[r²SCAN+SOC] Cs4TlICl4 in I4/m: energy of mixing ΔE_mix (reference states: Cs4TlCl5 and Cs4TlI5, both in space group I4) = 11.86 meV atom⁻¹